Calculated properties

tetragonal niobium arsenide (103) on tetragonal tellurium dioxide (110), coincidence cell 3; r2SCAN+rVV10; shortest distance across 1.77 Å; interface dipole 1.02 eV
body-centered cubic tungsten(100) on cubic lead selenide (100); r2SCAN+rVV10; shortest distance across 2.71 Å
inverse perovskite Ti3InN(110) on tetragonal zinc tin phosphide (110); r2SCAN+rVV10; shortest distance across 2.31 Å; interface dipole -1.39 eV
orthorhombic Ti3B4(001) on cubic ScAuSn(110); r2SCAN+rVV10; shortest distance across 2.62 Å; interface dipole -0.44 eV
Fm-3m ScSe(100) on Fmmm Rb2P3(011); r2SCAN+rVV10; shortest distance across 2.61 Å; interface dipole 1.52 eV
CsCl-type VTc(110) on chalcopyrite CuBS2(101); r2SCAN+rVV10; shortest distance across 2.34 Å; interface dipole 0.68 eV
face-centered cubic platinum(110) on sulvanite-type copper vanadium selenide (110), coincidence cell 2; r2SCAN+rVV10; shortest distance across 2.44 Å; interface dipole -0.370 eV
Fm-3m HfB12(110) on C2221 Y3TaO7(100), fit 2; r2SCAN+rVV10; shortest distance across 1.39 Å; interface dipole 3.07 eV
monoclinic molybdenum dioxide (10-1) on hexagonal boron nitride (0001); r2SCAN+rVV10; shortest distance across 2.84 Å; interface dipole 0.0686 eV
cubic rhodium silicide (110) on cubic cadmium telluride (110); r2SCAN+rVV10; shortest distance across 2.49 Å; interface dipole 0.99 eV
Fm-3m NiSi2(111) on Fm-3m Xe(111); r2SCAN+rVV10; shortest distance across 3.82 Å; interface dipole 0.220 eV
tetragonal tungsten disilicide (110) on orthorhombic magnesium heptaboride (001); r2SCAN+rVV10; shortest distance across 2.04 Å; interface dipole 0.35 eV
I4/mmm MoSi2(101) on P3121 Se(10-10); r2SCAN+rVV10; shortest distance across 2.22 Å; interface dipole 0.24 eV
trigonal silica(10-10) on titanium dioxide (110) [P42/mnm], coincidence cell 3; r2SCAN+rVV10; shortest distance across 1.62 Å
silica(001) [P41212] on cubic yttrium dititanate (100); r2SCAN+rVV10; shortest distance across 1.65 Å
Pnma IrSi(010) on I-42d ZnSnP2(101); r2SCAN+rVV10; shortest distance across 2.20 Å; interface dipole 0.68 eV